Calculated properties

HSE06 run on GaAs, He migration by the interstitial mechanism, zinc-blende, charge 0 finished: energy barrier for migration in three dimensions = 0.67 eV
r2SCAN+rVV10 run on Sc₅Sb₄Te [I4/m] finished: calculated Eg = 0.00 eV
r2SCAN shifted to the HSE06 gap run on La₈Si₅ON₁₄ [P1̄] finished: n(589 nm) at 17° from c = 2.49, refractive index at 589 nm in a direction 47° from the b axis = 2.51, index of refraction at 29° to the a-axis for a wavelength of 589 nm = 2.54
r2SCAN+rVV10 run on tetragonal BiOCl [P4/nmm], for T = 600 K finished: median phonon group velocity (heat-carrying modes, minimum-κ direction) = 1.4 km/s, median lifetime of heat-carrying phonons along the direction of lowest thermal conductivity = 12 ps
r²SCAN run on KAuSn₃ [I4mm] finished: bulk resistivity times mean free path along the axis where the product is largest = 35.4 ×10⁻¹⁶ Ω m²
r2SCAN+U+rVV10 shifted to the HSE06 gap run on Cs₂NaCrCl₆ [Fm3̄m] finished: photon energy hν at the 10 per micron onset of direct absorption = 4.41 eV, absorption coefficient at 589 nm from direct transitions = 0.00 per μm, ideal solar cell efficiency η (thickness L = 0.5 μm, direct absorption) = 0.0 %
r2SCAN+U shifted to the HSE06 gap run on Mg14NiMnO16 [P4/mmm] finished: refractive index in the long-wavelength limit = 1.73, electronic contribution to the dielectric constant = 2.99, real part of the complex refractive index at 589 nm = 1.75, long-wavelength birefringence = 0.013, birefringence at a wavelength of 589 nm = 0.015, Abbe no. = 56
r²SCAN run on CaCdSnO4 [Imma] finished: electron density-of-states effective mass = 0.34 mₑ, effective density of states in the conduction band at 300 K = 5e+18 per cm³, energy difference between the first and second conduction bands = 3.06 eV, effective mass of holes = 2.4 mₑ, hole density-of-states effective mass = 4.6 mₑ, hole effective density of states (Nv) at 300 K = 2.4e+20 per cm³
r²SCAN run on Mg₄Pt₂InSi [P6̄m2] finished: n(Si 3p) per atom summed over filled states = 3.6, band center ε_3p − EF of occupied Si states = -3.52 eV
r²SCAN run on Y₃Pt₃InSn₂ [Amm2] finished: average interband dielectric loss factor ε″ over the 800–2500 nm band = 15
r2SCAN+U run on Ca₂FePtO₆ [C2/m] finished: slope of ln(magnetic moment) vs. ln(volume) = 0.57, B = 171 GPa
r²SCAN run on LaY2Al9 [R-3m] finished: absorption cross section per particle volume (C_abs/V) for a small sphere immersed in water, 400 to 700 nm = 12 μm²/μm³, absorption cross section per particle volume (C_abs/V) for a small sphere immersed in water, 700 to 1350 nm = 3.2 μm²/μm³
r2SCAN shifted to the HSE06 gap run on Cu₂O₃ [Fdd2] finished: refractive index along the a axis at 589 nm = 4.24, index of refraction along b at a wavelength of 589 nm = 4.25, refractive index nc at 589 nm = 3.75
r²SCAN run on Y2MgPd2 [P4/mbm] finished: EFG Vzz (Y) = 3.56 ×10²¹ V/m², ηQ(Y) = 0.21, EFG Vzz (Mg) = 1.04 ×10²¹ V/m², ηQ(Mg) = 0.00, magnitude of CQ(Mg) = 5.00 MHz, max. NQR freq. (Mg) = 1.50 MHz
r2SCAN with HSE06 band edges run on Na₂BeSiO₄ [P2₁/c], Li on the Be site (Li_Be) (remark: further charges may be stable) finished: (0/1-) thermodynamic transition level above the valence band edge = 2.10 eV, (0/1-) thermodynamic transition level below the conduction band edge = 4.42 eV
r2SCAN+rVV10 run on RaYAgTe₃ [Cmcm] finished: closest Ag–Te contact distance = 2.79 Å, closest Y–Te contact distance = 3.09 Å, closest Ra–Te contact distance = 3.55 Å
HSE06 run on HfNb₂IrO₈ [Cmmm], (010)-oriented surface, film 10.2 angstroms in thickness (remark: doubtful: the run may have ended in a false, metastable or unconverged electronic or spin state) finished: calculated Eg = 0.00 eV
r²SCAN run on Ce₂GeTaN₅ [Cmc2₁] finished: atomic volume = 12.9 Å³/atom
r²SCAN run on Zr₂Ni₃Ga [P6₃/mmc] finished: n(Zr 4d) per atom summed over filled states = 3.1, band center ε_4d − EF of occupied Zr states = -2.42 eV, n(Ni 3d) per atom summed over filled states = 8.8, band center ε_3d − EF of occupied Ni states = -2.27 eV, n(Ga 4s) per atom summed over filled states = 1.2, band center ε_4s − EF of occupied Ga states = -7.52 eV
r2SCAN+SOC run on Sr₂AgBi [Fm3̄m], free carriers (electrons) (remark: The undoped crystal's own electrons and holes change the coefficient by 10 μV/K or more up to 10¹⁹ per cm³ at 300 K, up to 10²⁰ at 600 K and up to 10²⁰ at 900 K, and the second set's often at heavier doping and lower temperature too. Those values hang on the gap, and on giving electrons and holes the same relaxation time. r2SCAN usually makes a gap too narrow. HSE06 gives these bands a gap of 0.04 eV) finished: S at carrier concentration 1e+18 cm⁻³ and T = 300 K = -37 μV/K, S at carrier concentration 1e+19 cm⁻³ and T = 300 K = -188 μV/K, S at carrier concentration 1e+20 cm⁻³ and T = 300 K = -140 μV/K, S at carrier concentration 1e+21 cm⁻³ and T = 300 K = -49 μV/K
r2SCAN+U run on KUPuBr₆ [P3̄1c] finished: n(K 3p) per atom summed over filled states = 6.0, VBM-referenced center of mass of the occupied K 3p partial DOS = -15.66 eV, n(U 6d) per atom summed over filled states = 1.5, n(U 5f) per atom summed over filled states = 3.2, VBM-referenced center of mass of the occupied U 5f partial DOS = -1.53 eV, n(Pu 6d) per atom summed over filled states = 1.2
r²SCAN run on Nb₁₅MoO₄₀F [C2] finished: Pugh's ratio B/G = 2.61, longitudinal elastic wave velocity (vl) = 7.53 km/s, transverse sound velocity = 3.79 km/s, average sound velocity = 4.25 km/s, Debye temperature TD = 526 K, theoretical minimum κL = 1.5 W/(m K)
HSE06 run on Cd₃PClI₂ [Pm] finished: calculated lowest direct band-gap energy E_dir = 2.111 eV
r2SCAN+U run on Mg2CrSbO6 [P21/m] finished: band-gap shift per unit pressure = 17.4 meV/GPa, calculated dE_g/d ln V = -3.21 eV, calculated derivative of the smallest direct gap with respect to ln V = -3.21 eV, slope of ln(magnetic moment) vs. ln(volume) = 0.13, B = 185 GPa